Calculated properties

When SrGaSnH (P3m1) (uniaxial strain ∥ [0001]: +3%) is calculated with PBEsol, the incompressibility is 41 GPa.
When Ta₂O₅ (tantalum(V) oxide) (C2) is calculated with r2SCAN+rVV10, the total magnetic moment per atom is 0.00 μB per atom.